Computed values

Q: What does HSE06@PBE give for CuAu-type In0.5Ga0.5P?
A: The computed direct band gap is 1.751 eV.
When In0.5Ga0.5P (alloy, F-43m) is measured, the band gap is 1.92 eV (298 K, totally disordered alloy, near 1:1 Ga:In).